Computed values

amorphous B57Si43 oxide by r2SCAN with HSE06's shift (remark: a learned potential made the glass) => calculated optical band gap (Tauc) 8.167 eV, optical constant n at 633 nm 1.456
dicobalt silicide (101) (Pnma)/CaMg2As2(0001) (P-3m1) stack by r2SCAN+rVV10 => minimum atom–atom distance between film and substrate 2.34 Å, interface dipole barrier 2.30 eV